Calculated properties

Calculations on AgSnTe2 in Pmmn with r2SCAN+rVV10 yield a cell volume (8 atoms) of 218.6 Å³.

Calculations on AlGa3Sb3As in Cm, #8 with PBEsol yield a cell volume of 433.4 Å³ and a number of atoms in the cell of 16.

Calculations on In6NP4As in R3, #146 with PET-OMAD-S (machine-learned potential) yield a cell volume (hexagonal axes, Z = 3) of 857.5 Å³.

Calculations on Ag in Fm-3m with GFN1-xTB (tight binding) yield a cell volume of 75.69 Å³, a number of atoms in the cell of 4 and a volume per atom of 18.92 Å³.

With SevenNet-0 (machine-learned potential), we obtain for Ti4FeZn in P4/mmm (remark: doubtful: it relaxed to a cell whose proportions differ from the given one's by over 8%) a cell volume (Z = 1) of 92.72 Å³.

With PBEsol, we obtain for VRh in Pmma a cell volume of 158.2 Å³ and a number of atoms in the cell of 12.

Calculations on SiI3 (hexaiododisilane) in R-3, #148 with PBEsol+D3 yield a cell volume (hexagonal axes) of 922.7 Å³, a number of atoms in the cell of 24 and a volume per atom of 38.45 Å³.

Calculations on W2Fe3Sr3O12 in C2, #5 with r2SCAN+U yield a cell volume of 493.2 Å³ and a number of atoms in the cell of 40.

With r2SCAN, we obtain for Cs2ZnCl2F3 in Cmmm a cell volume (Z = 2) of 364.8 Å³.

With PBE, we obtain for Heusler InCo2Fe in Fm-3m, #225 a cell volume of 213.5 Å³, a number of formula units Z of 4 and a volume per atom of 13.34 Å³.

With r2SCAN, we obtain for Pb3ZnSSe3 in Amm2 a cell volume of 448.3 Å³ and a number of atoms in the cell of 16.

Calculations on PdCuIr10 in P-6m2, #187 with MACE-MPA-0 (machine-learned potential) yield a cell volume (Z = 1) of 172.1 Å³.

Calculations on Sn3As4 in P-43m, #215 with rev-vdW-DF2 yield a cell volume (Z = 1) of 202.0 Å³.

With r2SCAN, we obtain for ZrHf3N3 in I-43m, #217 a cell volume of 749.3 Å³ and a number of formula units Z of 8.

Calculations on Ge2GaSbTe5 in R3m, #160 with r2SCAN+rVV10 yield a cell volume (hexagonal axes) of 774.7 Å³ and a number of formula units Z of 3.

With r2SCAN+D3(BJ), we obtain for As4O2SeS3 in Cm, #8 a cell volume of 389.4 Å³ and a number of atoms in the cell of 20.

Calculations on Sn2Fe3MnF12 in C2, #5 with MACE-MPA-0 (machine-learned potential) yield a cell volume of 562.0 Å³ and a number of atoms in the cell of 36.

Calculations on AlGaInP3 in P3m1, #156 with PBEsol yield a cell volume of 131.5 Å³ and a number of atoms in the cell of 6.

With PBEsol, we obtain for PbCaF4 in P21/m, #11 a cell volume of 169.3 Å³ and a number of atoms in the cell of 12.

With HISS, we obtain for Ru3V in Pm-3m, #221 a cell volume of 52.08 Å³ and a number of formula units Z of 1.

Calculations on AlRuMo in P-6m2, #187 with HSE06 yield a cell volume of 43.00 Å³ and a number of formula units Z of 1.

Calculations on Sr2Ge in Pnma with HSE06+D3 yield a cell volume (12 atoms) of 379.2 Å³.

Calculations on Al2WN4 in I-42d with r2SCAN yield a cell volume of 333.2 Å³ and a number of atoms in the cell of 28.

Calculations on CoNbSi in Pnma, #62 with HSE06 yield a cell volume of 156.0 Å³ and a number of formula units Z of 4.